* Hf3 O8 Sr2 (C2/m), electrons in the conduction band: r2SCAN + spin-orbit coupling Seebeck coefficient (1e+18 cm⁻³ doping, 900 K) -738 μV K⁻¹, Seebeck coefficient (1e+19 cm⁻³ doping, 900 K) -540 μV K⁻¹, Seebeck coefficient (1e+20 cm⁻³ doping, 900 K) -344 μV K⁻¹, Seebeck coefficient (1e+21 cm⁻³ doping, 900 K) -162 μV K⁻¹
* Ba1 Ge1 Pd2 Se4 (I-42m): r2SCAN+rVV10 bulk elastic modulus 61 GPa
* As2 O8 Sr3 (R-3m), holes: r2SCAN + spin-orbit coupling (PF/τ)_max (300 K) 16 ×10¹⁰ W/(m K² s), (PF/τ)_max (600 K) 26 ×10¹⁰ W/(m K² s), (PF/τ)_max (900 K) 28 ×10¹⁰ W/(m K² s)
* Cl3 I1 In4 (Cmmm): r2SCAN + spin-orbit coupling spin-splitting energy ΔE (VB) 0.00 meV, α (VB spin splitting) 0.00 eV Å, conduction-band spin splitting 0.00 meV, conduction band spin splitting parameter αc 0.00 eV Å
* Ca2P2O7·2H2O (P-1): DFT (r2SCAN) (remark: without LO-TO splitting) maximum zone-center phonon frequency (no LO-TO splitting) 3494 1/cm
* Ca2ScRh5B2 (P4/mbm): DFT (r2SCAN) Ca-3d N(EF) per eV per Ca atom 0.17, Sc-3d N(EF) per eV per Sc atom 0.47, Rh-4d N(EF) per eV per Rh atom 0.29, B-2p N(EF) per eV per B atom 0.25
* Ba2 Cd1 Ga7 (P-4m2): DFT (r2SCAN) energy width ΔE of the hyperbolic window 0.00 eV, average interband contribution to Im(ε) in the 800–2500 nm range 34
* C10H18P2Sn (C2/c): r2SCAN+rVV10 electron density-of-states effective mass 1.0 m0, Nc at 300 K 2.6e+19 per cm³, spacing of the two lowest CBs 0.36 eV, hole effective mass mh* 2.0 m0, hole DOS effective mass 7.5 m0, effective valence band density of states (300 K) 5.2e+20 per cm³